{"formula": "hexagonal Cu₅Mo", "sg": "P6₃22", "xc": "PET-MAD-S 1.6 (machine-learned potential)", "unit-cell volume [Å³]": 147.7, "number of atoms in the cell": 12, "volume per atom [Å³]": 12.31}
{"formula": "monoclinic ordered Mo₀.₂₅W₀.₇₅Rh₂", "sg": "Pm", "xc": "MACE-MPA-0 (machine-learned potential)", "unit-cell volume [Å³]": 175.0, "number of atoms in the cell": 12, "volume per atom [Å³]": 14.58}
{"formula": "orthorhombic GaScN₂", "sg": "Cmmm", "xc": "GGA-PBEsol", "unit-cell volume [Å³]": 250.6, "number of formula units Z": 6}
{"formula": "orthorhombic Zn₃Mg₂S₅", "sg": "Imm2", "xc": "HSE06", "unit-cell volume [Å³]": 419.6, "number of formula units Z": 2}
{"formula": "orthorhombic SnReS₂Te₂", "sg": "Imm2", "xc": "PET-OMat-S (machine-learned potential)", "unit-cell volume [Å³]": 686.6, "number of atoms in the cell": 24}
{"formula": "LiMgTi4Pd4", "sg": "P4/mmm", "xc": "r²SCAN", "unit-cell volume (10 atoms) [Å³]": 153.1, "volume per atom [Å³]": 15.31}
{"formula": "Ca12Be17O29", "sg": "F-43m", "xc": "r²SCAN", "unit-cell volume [Å³]": 2726, "number of atoms in the cell": 232}
{"formula": "Sc5Co4Ni", "sg": "P4/mmm", "xc": "r²SCAN", "unit-cell volume [Å³]": 155.1, "number of atoms in the cell": 10}
{"formula": "tetragonal Al₃W₄", "sg": "I4/mmm", "xc": "GGA-PBEsol", "unit-cell volume (Z = 2) [Å³]": 213.6, "volume per atom [Å³]": 15.26}
{"formula": "hexagonal Ni₂Ge", "sg": "P-62m", "xc": "PET-OMat-S (machine-learned potential)", "unit-cell volume [Å³]": 108.0, "number of formula units Z": 3}
{"formula": "rhombohedral Co₉WTi₂", "sg": "R3m", "xc": "r²SCAN", "unit-cell volume (hexagonal axes) [Å³]": 412.9, "number of formula units Z": 3}
{"formula": "orthorhombic CuBaAs₂", "sg": "Cmcm", "xc": "r2SCAN+rVV10", "unit-cell volume [Å³]": 359.5, "number of atoms in the cell": 16}
{"formula": "hexagonal Mn₂HfO₃", "sg": "P-62c", "xc": "PET-OMat-S (machine-learned potential)", "unit-cell volume [Å³]": 148.9, "number of atoms in the cell": 12, "volume per atom [Å³]": 12.41}
{"formula": "Cd4Zn2S3Se3", "sg": "C2/m", "xc": "SevenNet-l3i5 (machine-learned potential)", "unit-cell volume [Å³]": 510.9, "number of formula units Z": 2}
{"formula": "orthorhombic Ti₂SiGe₃", "sg": "C222₁", "xc": "r²SCAN", "unit-cell volume [Å³]": 368.8, "number of formula units Z": 4, "volume per atom [Å³]": 15.37}
{"formula": "tetragonal AuNi₄La₂Si₃", "sg": "P-4m2", "xc": "GGA-PBEsol", "unit-cell volume (10 atoms) [Å³]": 163.3}